Calculated properties

Formula; Space group; Case; Functional; Result; measured
PdCs₂Cl₂F₄; I4/mmm; -; HSE06; calculated band gap 2.94 eV; -
PbPo₆Te₂; P4/nmm; no spin; r2SCAN; volume 36.4 Å³/atom; -
DyCsSe₂; P6₃/mmc; -; r2SCAN+rVV10; volume 31.8 Å³/atom; -
ZrN; P63/mmc; +1% uniaxial strain along [0001], other dimensions held; rev-vdW-DF2; "density of states within about 0.2 eV of the Fermi level 0.282 states/eV per atom; energy relative to the unstrained cell 2.051 meV/atom; uniaxial stress, positive in tension 5.086 GPa"; -
Bi₂SrO₆; P-31m; -; r2SCAN; magnetic moment 0.00 μB/atom; -
B1 CaTe; -; -; PBEsol; "density 4.472 g/cm³; mean distance to the nearest neighbour 3.146 Å; lattice constant a 6.292 Å; mean distance from the Te site to its 6 nearest neighbours 3.146 Å"; density 4.33 g/cm³ (B1), a = 6.345 Å (rocksalt)
Zn2SnGeO6; R3; +0.75% biaxial strain in the (10-10) plane; PBE; calculated band gap 1.27 eV; -
GaRhZr; P-62m; -; r2SCAN; volume 16.9 Å³/atom; -
SiPN₃; Cc; -; DD-RSH-CAM; calculated excess of the least direct gap over the band gap by DD-RSH-CAM 0.09 eV; -
SnAuLi₂; F-43m; -; PET-OMAD-S (machine-learned potential); "shear modulus (Hill average) 24.15 GPa; Young's modulus (Hill average) 64.25 GPa; elastic constant C11 73.25 GPa; elastic constant C12 58.02 GPa; elastic constant C44 49.63 GPa; Poisson's ratio (Hill average) 0.330"; -
bcc W; -; -; PBE; "density 18.86 g/cm³; mean distance to the nearest neighbour 2.760 Å; lattice constant a 3.187 Å; mean distance from the W site to its 8 nearest neighbours 2.760 Å"; density 19.35 g/cm³ (bcc, 298 K, uncertain), a = 3.15 Å (bcc, 298 K)
WC-type TaAs; -; -; PBEsol; volume 17.0 Å³/atom; -
BPO₄; P1; -; r2SCAN; formation energy -2.48 eV/atom; -
PdCl₂; Imma; -; r2SCAN+rVV10; "density 4.42 g/cm³; energy above competing phases 84 meV/atom; cohesive energy 2.98 eV/atom"; "PdCl2 (orthorhombic, Pnnm): density 4 g/cm³ (291 K); PdCl2 (phase not stated): cohesive energy 2.83 eV per atom (heats of formation)"
Sr2ZnAs2; Pmmn; -; HSE06; calculated least direct gap 0.78 eV; -
rutile-type OsO₂; -; -; PBEsol; resistivity times mean free path, ρλ (along c) 16.03 10⁻¹⁶ Ω m²; -